Calculated properties

| Formula | Space group | Case | Theory | Remark | Result |
|---|---|---|---|---|---|
| Cu3BSe4 | I-42m | - | r2SCAN meta-GGA | - | interband part of Im ε(ω) at a photon energy of 3 eV 0.24; interband part of Im ε(ω) at a photon energy of 5 eV 8.5 |
| ZrSe<sub>2</sub>/TeO<sub>2</sub> vdW heterojunction | - | - | r²SCAN+rVV10 | - | adhesion energy 14.2 meV/Å²; d<sub>interlayer</sub> 3.10 Å; potential step due to the interface dipole 0.0910 eV |
| Ca<sub>2</sub>PSb<sub>2</sub> | Immm | - | DFT (PBEsol) | without LO-TO splitting | highest Γ-point phonon frequency 258 cm-1 |
| MgFeIn<sub>4</sub> | Pmma | - | r2SCAN meta-GGA | metallic, and in good metals electrons carry most of the heat | bulk modulus divided by modulus of rigidity 3.30; longitudinal wave speed c<sub>L</sub> 3.31 km/s; shear-wave speed c<sub>s</sub> 1.54 km/s; average sound velocity 1.73 km/s; Debye temp. 184 K; κ<sub>ph</sub>,min 0.45 W/mK |
| MgHgS<sub>2</sub> | P3m1 | electrons in the conduction band | r²SCAN+SOC | - | thermoelectric power at 900 K and a carrier density of 1e+18 cm⁻³ -407 uV/K; thermoelectric power at 900 K and a carrier density of 1e+19 cm⁻³ -219 uV/K; thermoelectric power at 900 K and a carrier density of 1e+20 cm⁻³ -80 uV/K |
| polar orthorhombic ZrO<sub>2</sub> | - | Cu dopant on a Zr site (CuZr) | r²SCAN with HSE06 band edges | further charges may be stable | transition level ε(3-/2-) measured down from the CBM 1.79 eV |
| Cr<sub>2</sub>Te<sub>4</sub>O<sub>11</sub> | P2<sub>1</sub>/c | (100) surface plane, O termination above Te, O and O | r²SCAN+U | - | magnetic moment within the atomic spheres of the uppermost Cr atoms 2.42 Bohr magnetons |
| bunsenite (NiO) | - | - | DFT (HSE06) | - | HSE06 generalized Kohn–Sham gap underlying the G₀W₀ calculation 4.45 eV |
| Sr5Ca3Si4 | Pm | - | r2SCAN meta-GGA | signs depend on the cell's orientation | piezoelectric stress constant (e<sub>11</sub>) -0.05 C m⁻²; piezoelectric stress constant (e<sub>12</sub>) 0.12 C m⁻²; piezoelectric stress constant (e<sub>13</sub>) 0.12 C m⁻²; piezoelectric stress constant (e<sub>15</sub>) 0.02 C m⁻²; piezoelectric stress constant (e<sub>24</sub>) -0.13 C m⁻²; piezoelectric stress constant (e<sub>26</sub>) 0.08 C m⁻² |
| V3Ta5 | P4/mmm | - | DFT (PBEsol) | - | 193 nm refractive index 1.290; absorption index k at 193 nm 2.844 |
| Na<sub>3</sub>SiSe<sub>4</sub> | P2<sub>1</sub>/c | P dopant on a Se site (PSe), 4e site (0.48, 0.15, 0.22) | r²SCAN+rVV10 with HSE06 band edges | - | zero-phonon transition energy for hole capture by the q = -1 defect 1.52 eV; reorganisation energy λ for hole capture by a centre of charge -1 0.52 eV; average phonon energy for hole capture in charge state -1 33 meV; HR factor S, lower limit (h⁺ capture, charge state -1) 15.7; classical activation energy for non-radiative capture of a hole by the defect with charge -1 0.47 eV; emission peak energy for radiative hole capture in charge state -1 0.99 eV |
| Cu<sub>2</sub>BaNb<sub>2</sub>O<sub>7</sub> | I4/mmm | - | DFT-LDA | - | density of electronic states g(E) within roughly 0.4 eV on either side of the Fermi level 0.532 states/eV per atom |